{"formula": "Na2GaAlSe4", "sg": "I-4, #82", "xc": "HSE06 hybrid DFT", "calculated E_gap [eV]": 3.2}
{"formula": "Ge7Si9", "sg": "Pm", "case": "(210) surface, ending in Ge7Si9 over Ge7Si9, from the bulk band edges", "xc": "HSE06 hybrid DFT", "surface electron affinity [eV]": 4.0}
{"formula": "Nb2Cr3Al", "sg": "R-3m, #166", "case": "neutral Nb vacancy (V_Nb), 24-atom cell", "xc": "DFT (PBEsol)", "density of electronic states g(E) within roughly 0.4 eV on either side of the Fermi level [states/eV per atom]": 0.812}
{"formula": "Au6GaSn2", "sg": "C2/m", "xc": "r2SCAN meta-GGA", "R at λ = 450 nm [%]": 66, "R at λ = 550 nm [%]": 68, "R at λ = 633 nm [%]": 70, "R at λ = 650 nm [%]": 70}